{"formula": "orthorhombic CoFe2WP2", "sg": "Pmn2_1", "xc": "r2SCAN with spin-orbit coupling in second variation", "orbital moment m_L of the most magnetic atom calculated with r²SCAN [μB]": 0.065}
{"formula": "Mn3Fe2Ir2Ga", "sg": "P-4m2", "xc": "r2SCAN with spin-orbit coupling in second variation", "orbital moment m_L of the most magnetic atom calculated with r²SCAN [μB]": 0.032}